| crystal | space group | method | result |
|---|---|---|---|
| AgCo(SeO4)2 | C2/m | r2SCAN+U | n(O 2p) per atom summed over filled states 4.9; mean energy of the filled oxygen 2p states measured from the valence band edge -3.19 eV |
| Sr2Bi4Ti5O18 | P1 | r²SCAN | n(O 2p) per atom summed over filled states 5.0; mean energy of the filled oxygen 2p states measured from the valence band edge -2.38 eV |
| Y2FeIrAl4 | Amm2 | r²SCAN | n(Al 3p) per atom summed over filled states 2.3; occupied Al 3p band centre relative to EF -2.88 eV |
| Na3Sr2TaO6 | C2/m | r²SCAN | n(Ta 5d) per atom summed over filled states 2.4; mean energy of the filled tantalum 5d states measured from the valence band edge -2.77 eV; n(O 2p) per atom summed over filled states 5.2; mean energy of the filled oxygen 2p states measured from the valence band edge -1.33 eV |
| Ba3Bi2O | Cmcm | r2SCAN+rVV10 | n(O 2p) per atom summed over filled states 5.2; occupied O 2p band centre relative to EF -2.97 eV |
| TlBi2O4Cl | P4/mmm | r²SCAN | n(Tl 6s) per atom summed over filled states 0.8; mean energy of the filled thallium 6s states measured from the valence band edge -5.39 eV; n(Tl 6p) per atom summed over filled states 0.7; mean energy of the filled thallium 6p states measured from the valence band edge -3.22 eV; n(Bi 6s) per atom summed over filled states 1.7; mean energy of the filled bismuth 6s states measured from the valence band edge -8.34 eV |
| CoTiTaO6 | P42nm | r2SCAN+U | n(Co 3d) per atom summed over filled states 7.1; mean energy of the filled cobalt 3d states measured from the valence band edge -2.32 eV; n(Ti 3d) per atom summed over filled states 1.8; mean energy of the filled titanium 3d states measured from the valence band edge -3.69 eV; n(Ta 5d) per atom summed over filled states 2.3; mean energy of the filled tantalum 5d states measured from the valence band edge -4.27 eV |
| Sr2PdZnGa2 | Ibam | r²SCAN | n(Pd 4d) per atom summed over filled states 9.4; occupied Pd 4d band centre relative to EF -3.13 eV; n(Zn 3d) per atom summed over filled states 10; occupied Zn 3d band centre relative to EF -7.38 eV; n(Ga 4s) per atom summed over filled states 1.5; occupied Ga 4s band centre relative to EF -6.10 eV |
| Cs3NpO4(OH)2·3H2O | C2/c | r²SCAN | n(O 2p) per atom summed over filled states 4.8; mean energy of the filled oxygen 2p states measured from the valence band edge -2.47 eV; n(H 1s) per atom summed over filled states 0.4; mean energy of the filled hydrogen 1s states measured from the valence band edge -6.59 eV |
| NbMn2 Laves phase | - | r²SCAN | n(Nb 4d) per atom summed over filled states 4.4; occupied Nb 4d band centre relative to EF -1.96 eV; n(Mn 3d) per atom summed over filled states 5.7; occupied Mn 3d band centre relative to EF -2.85 eV |
| Ga2TiF6 | C2/m | r2SCAN+U+rVV10 | n(Ga 4s) per atom summed over filled states 1.8; mean energy of the filled gallium 4s states measured from the valence band edge -1.61 eV; n(Ga 4p) per atom summed over filled states 0.5; mean energy of the filled gallium 4p states measured from the valence band edge -3.71 eV; n(Ti 3d) per atom summed over filled states 1.7; mean energy of the filled titanium 3d states measured from the valence band edge -5.47 eV |
| Y3Rh4In | R-3m | r²SCAN | n(Y 4d) per atom summed over filled states 2.0; occupied Y 4d band centre relative to EF -2.76 eV; n(Rh 4d) per atom summed over filled states 8.4; occupied Rh 4d band centre relative to EF -2.56 eV; n(In 5s) per atom summed over filled states 1.1; occupied In 5s band centre relative to EF -6.47 eV |
| In7Sn2Bi3 | P2/m | r2SCAN+rVV10 | n(Sn 5p) per atom summed over filled states 2.3; occupied Sn 5p band centre relative to EF -3.02 eV; n(Bi 6s) per atom summed over filled states 1.8; occupied Bi 6s band centre relative to EF -10.77 eV; n(Bi 6p) per atom summed over filled states 3.0; occupied Bi 6p band centre relative to EF -2.92 eV |
| La4Ni2Ag5 | P2/m | r²SCAN | n(La 5d) per atom summed over filled states 2.3; occupied La 5d band centre relative to EF -2.11 eV; n(La 4f) per atom summed over filled states 0.2; occupied La 4f band centre relative to EF -1.91 eV; n(Ni 3d) per atom summed over filled states 8.9; occupied Ni 3d band centre relative to EF -1.86 eV |
| TiPd2CuAu | P21/m | r²SCAN | n(Au 5d) per atom summed over filled states 9.6; occupied Au 5d band centre relative to EF -4.96 eV |
| C15H12N4O2 | P-1 | r2SCAN+rVV10 | n(N 2p) per atom summed over filled states 3.6; mean energy of the filled nitrogen 2p states measured from the valence band edge -4.71 eV |